{"formula": "CuIF6", "sg": "P3m1", "xc": "DFT (r2SCAN)", "volume of the conventional unit cell (Z = 3) [Å³]": 431.2}
{"formula": "ordered PdTe1.5S0.5", "sg": "P6_3/mmc", "xc": "r²SCAN+rVV10", "volume of the conventional unit cell [Å³]": 548.2, "number of atoms in the cell": 24, "volume per atom [Å³]": 22.84}
{"formula": "Nb3GaC", "sg": "Cmcm", "xc": "DFT (r2SCAN)", "volume of the conventional unit cell [Å³]": 297.4, "number of formula units Z": 4}
{"formula": "KCoC4O4", "sg": "I-4", "xc": "DFT (r2SCAN)", "volume of the conventional unit cell [Å³]": 332.1, "number of atoms in the cell": 20, "volume per atom [Å³]": 16.61}
{"formula": "MgHgZn3Te5", "sg": "R3m", "xc": "optB88-vdW", "volume of the conventional unit cell (hexagonal axes, 30 atoms) [Å³]": 948.6, "volume per atom [Å³]": 31.62}
{"formula": "Sn2BiF", "sg": "P-1", "xc": "r²SCAN+rVV10", "volume of the conventional unit cell (32 atoms) [Å³]": 912.3}
{"formula": "La5Ni2Sn", "sg": "Fmmm", "xc": "DFT (r2SCAN)", "volume of the conventional unit cell [Å³]": 1800, "number of atoms in the cell": 64, "volume per atom [Å³]": 28.13}
{"formula": "BiPb2NbO6", "sg": "P4/mmm", "xc": "DFT (PBE)", "volume of the conventional unit cell (10 atoms) [Å³]": 156.9}
{"formula": "Ga4PSb2As", "sg": "Pm", "xc": "DFT (PBE)", "volume of the conventional unit cell [Å³]": 208.7, "number of atoms in the cell": 8, "volume per atom [Å³]": 26.08}
{"formula": "bixbyite gadolinium oxide", "xc": "DFT (PBE)", "volume of the conventional unit cell [Å³]": 1278, "number of atoms in the cell": 80, "volume per atom [Å³]": 15.98}
{"formula": "DyPtBi", "sg": "F-43m", "xc": "CHGNet 0.3.0 (machine-learned potential)", "remark": "not the ground state", "volume of the conventional unit cell (12 atoms) [Å³]": 307.6, "volume per atom [Å³]": 25.63}
{"formula": "fcc yttrium dihydride", "xc": "r²SCAN+D3(BJ)-ATM", "volume of the conventional unit cell [Å³]": 139.2, "number of atoms in the cell": 12}